crystal	space group	functional	ΔE_hull [meV atom⁻¹]	cohesive energy (E_coh) [eV per atom]	total density of states (TDOS) at EF [per eV per atom]	band-structure Sommerfeld coefficient γ_band [mJ/(mol K²)]	calculated density [g cm⁻³]
tetragonal La4ScMg3	P4/mmm, #123	DFT (r2SCAN)	33	3.17	1.06	20.00	4.44